Simulation summary

- CdMnSe$_2$ (space group R3m): DFT-PBE unit cell volume (hexagonal axes) 332.8 Å³, number of formula units Z 3
- Na$_5$VO$_4$(SO$_4$) (space group P2$_1$): DFT-r2SCAN unit cell volume 443.4 Å³, number of atoms in the cell 30
- ThTeSe$_2$ (space group Pm): vdW-DF-cx unit cell volume 241.4 Å³, number of formula units Z 2
- orpiment (As$_2$S$_3$) (space group P2$_1$/c): r2SCAN+D3(BJ)-ATM unit-cell volume 478.6 Å³, number of formula units Z 4
- Hf$_2$CuAl (space group Amm2): DFT-PBEsol conventional cell volume (Z = 2) 141.0 Å³, volume per atom 17.63 Å³
- Nb$_2$WRuO$_8$ (space group Cmmm): r2SCAN+rVV10 unit cell volume 270.5 Å³, number of atoms in the cell 24
- Cr$_2$Ni$_6$As$_3$ (space group Pmmn): DFT-PBE volume of the unit cell 277.6 Å³, number of atoms in the cell 22
- K$_2$SnO$_2$ (space group P$\bar{1}$): r2SCAN+rVV10 volume of the conventional unit cell (20 atoms) 423.8 Å³